Computed values

r2SCAN run on Y4Mg3Ni2 (space group P2/m) finished: colour CIELAB (L*) = 78, colour CIELAB (a*) = 2, colour CIELAB (b*) = 4, colour CIELAB (C*) = 4
r2SCAN run on Hf2MoB2 (space group P4/mbm) finished: field gradient Vzz (Hf) = -3.59 ×10²¹ V/m², field gradient's asymmetry (Hf) = 0.92, quadrupole coupling size (Hf) = 293 MHz, highest NQR line (Hf) = 57.0 MHz, field gradient Vzz (Mo) = 8.75 ×10²¹ V/m², field gradient's asymmetry (Mo) = 0.00
r2SCAN+rVV10 run on BaCuSnAs₂ (space group C2/m) finished: states at the Fermi level = 0.43 per eV per atom
r2SCAN+rVV10 run on amorphous In58Ga24Mg18 oxide (remark: a learned potential made the glass) finished: harmonic heat capacity (100 K) = 0.179 J/(g K), harmonic heat capacity (150 K) = 0.268 J/(g K), harmonic heat capacity (200 K) = 0.337 J/(g K), harmonic heat capacity (250 K) = 0.387 J/(g K), harmonic heat capacity (300 K) = 0.423 J/(g K), harmonic heat capacity (400 K) = 0.468 J/(g K)
r2SCAN+U run on NaSn₂VO₆ (space group P2₁/c) finished: volume = 13.0 Å³/atom
r2SCAN run on Rh₄ZnGa₃ (space group Pmmm) finished: volume = 13.4 Å³/atom
r2SCAN run on polar orthorhombic HfO₂ (space group Pca2₁) finished: elastic constant (C44) = 97.2 GPa, elastic constant (C55) = 93.7 GPa, elastic constant (C66) = 137 GPa
r2SCAN run on Y₂RhB₁₀ (space group Pbam) finished: elastic constant (C44) = 68.0 GPa, elastic constant (C55) = 71.3 GPa, elastic constant (C66) = 212 GPa